r²SCAN+rVV10 run on amorphous Te-Ge-Se (33 at.% Ge and 32 at.% Se, balance Te) (remark: a learned potential made the glass) finished: density ρ = 4.897 g/cm³, elastic modulus = 19.739 GPa, mean coordination = 2.673, average bond length d_avg = 2.529 angstrom, formation energy per atom = -0.062 eV atom⁻¹
mBEEF run on Ni6In2SnSb in P-6m2 finished: density of states N(E) averaged over approximately EF ± 0.4 eV = 0.572 states/eV per atom
r²SCAN+rVV10 run on Pm-3m YMg(110) on P42/mnm TiO2(100) finished: smallest cross-interface atomic separation = 2.04 angstrom, interface dipole Δ = -1.68 eV
rev-vdW-DF2 run on titanium dibromide in P-3m1 finished: lattice constant a = 3.608 angstrom, cell length c = 6.490 angstrom [measured: a = 3.629, c = 6.492 Å (CdI2 type)]
r²SCAN+rVV10 run on amorphous Si:H (50 at.% H, density 2.073 g/cm³) (remark: a learned potential made the glass) finished: high-frequency relative permittivity (ε∞) = 9.64, relative permittivity εr (static) = 12.0
r²SCAN+rVV10 run on CaGd2Te4 in P2/m finished: ⟨q_Bader⟩(Ca) = 1.47 e, ⟨q_Bader⟩(Gd) = 1.75 e, ⟨q_Bader⟩(Te) = -1.24 e
HSE06 hybrid DFT run on Mo3SeCl7 in Cm finished: magnitude of the largest Mo magnetic moment within atomic spheres = 1.88 μB
HSE06 hybrid DFT run on Pb3MoO6 in C2/c finished: calculated energy band gap = 3.20 eV
r2SCAN meta-GGA run on Ca2CuNiN2 in Pmmm finished: plasma energy ħω_p = 3.25 eV, Fermi-surface rms average of vF = 5.18 ×10⁵ m/s, figure of merit ρ0λ = 24.1 ×10⁻¹⁶ Ω m², smallest intraband plasma frequency = 0.52 eV, maximum plasma frequency = 5.52 eV, resistivity–mean free path product along the best axis = 8.34 ×10⁻¹⁶ Ω m²
r²SCAN+U+rVV10 run on Fe9(OH)27·5H2O in P1 finished: noncollinear (NCL) energy gain ΔE vs. the lowest collinear (CL) state = 8.2 meV per magnetic atom, frozen-geometry noncollinear (NCL) energy gain = 7.6 meV per magnetic atom, energy lowering from the most stable planar or collinear to a non-coplanar spin structure = 0.0 meV per magnetic atom, stabilisation energy of the lowest-energy order found (collinear or non-collinear) with respect to the candidate's own magnetic order = 8.2 meV per magnetic atom, angle between the nearest non-collinear spins = 132 degrees, net magnetic moment per magnetic atom with unconstrained spin directions = 0.00 μB
WC run on Ca2PdO4 in Cmmm (remark: without LO-TO splitting) finished: highest optical phonon frequency at Γ = 529 1/cm
r2SCAN meta-GGA run on ScTi3Ru4 in Pmmm finished: ⟨q_Bader⟩(Sc) = 1.49 e, ⟨q_Bader⟩(Ti) = 1.44 e, ⟨q_Bader⟩(Ru) = -1.45 e
r2SCAN meta-GGA run on Zr3C2N in C2/c finished: ε2 at 3 eV excluding the intraband (Drude) term = 8.7, ε2 at 5 eV excluding the intraband (Drude) term = 11
PBEsol+SOC run on Pt2CuAl in I4/mmm finished: density of states N(E) averaged over approximately EF ± 0.2 eV = 0.241 states/eV per atom
rMS-RPBEl run on Cr2CdC in R3m (remark: doubtful) finished: formation enthalpy = 0.15 eV atom⁻¹
r2SCAN meta-GGA run on MgHgSi2As4 in I-4 finished: single-crystal elastic constant C16 = -1.8 GPa
r²SCAN with spin–orbit coupling run on LiBiPd2O4 in P4/nmm (remark: The undoped crystal's own electrons and holes change the coefficient by 10 μV/K or more up to 10¹⁸ per cm³ at 600 K and up to 10¹⁹ at 900 K, and the second set's often at heavier doping and lower temperature too. Those values, of which some even have their sign reversed, hang on the gap, and on giving electrons and holes the same relaxation time. r2SCAN usually makes a gap too narrow. HSE06 gives these bands a gap of 1.66 eV) finished: σaa/τ at zero doping and T = 300 K = 1.6e-05 ×10¹⁸ per Ω m s, σaa/τ at zero doping and T = 600 K = 0.015 ×10¹⁸ per Ω m s, σaa/τ at zero doping and T = 900 K = 0.18 ×10¹⁸ per Ω m s, intrinsic electrical conductivity in the c direction divided by the relaxation time at 300 K = 1.8e-05 ×10¹⁸ per Ω m s, intrinsic electrical conductivity in the c direction divided by the relaxation time at 600 K = 0.015 ×10¹⁸ per Ω m s, intrinsic electrical conductivity in the c direction divided by the relaxation time at 900 K = 0.18 ×10¹⁸ per Ω m s
r²SCAN with spin–orbit coupling run on beryllium diphosphide in C2/c finished: spin splitting of the valence band = 0.00 meV, linear spin-splitting coefficient for holes = 0.00 eV Å, spin splitting of the conduction band = 0.00 meV, coefficient α of the linear-in-k spin splitting in the conduction band = 0.00 eV Å
r²SCAN+U+rVV10 run on LiCo2Cl6 in C2/c finished: total magnetic moment per atom = 0.00 Bohr magnetons per atom
GGA-PBEsol run on Cs2HgSe in Fm-3m finished: calculated energy band gap = 1.66 eV
r²SCAN+rVV10 run on Ba2SrAl2P4 in C2/m finished: hole effective mass at 10° from the c* axis = 0.48 m_e, mh* along b = 0.70 m_e, effective hole mass along a direction 10° from the a axis = 1.2 m_e
r2SCAN meta-GGA run on Y2PdSn2 in C2/m finished: yttrium 4d density of states at the Fermi energy per eV per yttrium atom = 0.90, palladium 4d density of states at the Fermi energy per eV per palladium atom = 0.21, tin 5s density of states at the Fermi energy per eV per tin atom = 0.016, tin 5p density of states at the Fermi energy per eV per tin atom = 0.25
r²SCAN+rVV10 with HSE06 band edges run on rock-salt RbH in Fm-3m, Dy on Rb's site, in equilibrium with the phases into which the crystal would decompose (remark: further charges may be stable) finished: midgap formation energy = 0.54 eV
r2SCAN meta-GGA run on CeMnAsO in P4/nmm finished: density-of-states mass of conduction electrons = 6.9 m_e, effective density of states in the conduction band at 300 K = 4.6e+20 cm^-3, gap to the next-higher conduction band in the same spin channel = 0.00 eV, hole mass = 9.9 m_e, valence band DOS mass = 9.0 m_e, NV (300 K) = 6.7e+20 cm^-3
r2SCAN meta-GGA run on CoNiPd2 in P4/mmm finished: total magnetic moment per atom = 0.90 Bohr magnetons per atom
r2SCAN meta-GGA run on Er4Ni3Ir in Pmm2 finished: formation enthalpy = -0.60 eV atom⁻¹
r2SCAN meta-GGA run on Ho2ZrS5 in Pnma finished: electronic part of the relative permittivity (εel) = 8.28, ionic part of the relative permittivity = 10.1, index of refraction (n) = 2.88, double refraction = 0.070, reflectance in the transparent region below the gap = 0.234, electronic contribution to the polarizability = 27.2 Å³ per formula unit
r2SCAN meta-GGA run on Sc8PdZn2 in C2/m finished: per-atom electron population of the occupied Sc(3d) states = 1.9, band center ε_3d − EF of occupied Sc states = -1.34 eV, per-atom electron population of the occupied Pd(4d) states = 9.2, band center ε_4d − EF of occupied Pd states = -3.94 eV, per-atom electron population of the occupied Zn(3d) states = 9.9, band center ε_3d − EF of occupied Zn states = -7.39 eV
HSE06 hybrid DFT run on LiBaScSb2 in I-4m2 finished: calculated direct band gap = 1.116 eV, harmonic average of the effective mass of holes over crystal directions = 0.405 m_e
r²SCAN+rVV10 run on Cs2ReCl5F in I4mm finished: distance between the nearest rhenium and fluorine atoms = 1.95 angstrom, distance between the nearest rhenium and chlorine atoms = 2.37 angstrom, distance between the nearest cesium and chlorine atoms = 3.54 angstrom
r2SCAN meta-GGA run on Fe2CoPdNi4 in P4/mmm, in the Fe2PtPdNi4 lattice finished: density of states N(E) averaged over approximately EF ± 0.2 eV = 0.630 states/eV per atom, spin polarization near EF = -55.28 %, maximum local spin moment = 3.365 μB, orbital magnetic moment of the most magnetic element = 0.058 μB
r2SCAN meta-GGA run on BaPdSc2Se4 in Cmcm finished: ⟨q_Bader⟩(Ba) = 1.41 e, ⟨q_Bader⟩(Pd) = -0.24 e, ⟨q_Bader⟩(Sc) = 1.78 e, ⟨q_Bader⟩(Se) = -1.19 e